Calculated properties

r2SCAN gives In2 O49 P12 Si2 Ti6 (R-3) a bulk modulus of 79 GPa. r2SCAN gives LiTaO3 (R-3c) a mean Bader basin volume (Li) of 3.3 Å³, a mean Bader basin volume (Ta) of 8.9 Å³ and a mean Bader basin volume (O) of 13.6 Å³.